First-principles data

With r²SCAN, we obtain for orthorhombic Au3 La3 Mg2 Tl1 (Amm2, no. 38) a calculated band gap of 0.0 eV.